DFT results

1. Fe3Mg4Yb4H22 (P-43m): r2SCAN elastic stiffness C11 138 GPa, elastic stiffness C12 38.2 GPa, elastic stiffness C44 52.1 GPa
2. C14H11ClF3N (P-1): r2SCAN+rVV10 elastic stiffness C11 22.9 GPa, elastic stiffness C12 13.9 GPa, elastic stiffness C13 14.5 GPa, elastic stiffness C22 17.9 GPa, elastic stiffness C23 12.4 GPa, elastic stiffness C33 17.7 GPa
3. KCoPO4·H2O (Pc): r2SCAN+U and HSE06 elastic stiffness C11 102 GPa, elastic stiffness C12 32.9 GPa, elastic stiffness C13 30.2 GPa, elastic stiffness C22 77.0 GPa, elastic stiffness C23 25.4 GPa, elastic stiffness C33 133 GPa
4. MnP-type IrSi (Pnma): r2SCAN elastic stiffness C11 501 GPa, elastic stiffness C12 161 GPa, elastic stiffness C13 148 GPa, elastic stiffness C22 221 GPa, elastic stiffness C23 216 GPa, elastic stiffness C33 412 GPa
5. Pt5Ca2Si2 (P4/mmm): r2SCAN elastic stiffness C11 213 GPa, elastic stiffness C12 105 GPa, elastic stiffness C13 109 GPa, elastic stiffness C33 215 GPa, elastic stiffness C44 80.4 GPa, elastic stiffness C66 47.0 GPa
6. Ba2As6O11 (P1): r2SCAN elastic stiffness C44 11.1 GPa, elastic stiffness C55 19.4 GPa, elastic stiffness C66 26.0 GPa, elastic stiffness C14 -1.1 GPa, elastic stiffness C15 -4.7 GPa, elastic stiffness C16 -0.2 GPa
7. TlNaF4 (P3121): r2SCAN elastic stiffness C11 101 GPa, elastic stiffness C12 45.5 GPa, elastic stiffness C13 54.3 GPa, elastic stiffness C33 84.7 GPa, elastic stiffness C44 36.6 GPa, elastic stiffness C14 -11.2 GPa
8. SnAu4Mn (P4/mmm): r2SCAN elastic stiffness C11 122 GPa, elastic stiffness C12 108 GPa, elastic stiffness C13 102 GPa, elastic stiffness C33 172 GPa, elastic stiffness C44 29.7 GPa, elastic stiffness C66 49.0 GPa
9. TiCr2Ag2Se6 (P-31m): r2SCAN elastic stiffness C11 116 GPa, elastic stiffness C12 44.5 GPa, elastic stiffness C13 45.6 GPa, elastic stiffness C33 83.9 GPa, elastic stiffness C44 9.6 GPa, elastic stiffness C15 -3.7 GPa
10. Ga2AlTe3 (C2/m): r2SCAN+rVV10 elastic stiffness C11 27.7 GPa, elastic stiffness C12 16.7 GPa, elastic stiffness C13 11.4 GPa, elastic stiffness C22 78.4 GPa, elastic stiffness C23 8.8 GPa, elastic stiffness C33 58.4 GPa
11. ScFeGa (Imma): r2SCAN elastic stiffness C11 237 GPa, elastic stiffness C12 47.3 GPa, elastic stiffness C13 54.6 GPa, elastic stiffness C22 184 GPa, elastic stiffness C23 72.6 GPa, elastic stiffness C33 174 GPa
12. Sc6As2TeSe3 (C2/m): r2SCAN elastic stiffness C46 -8.9 GPa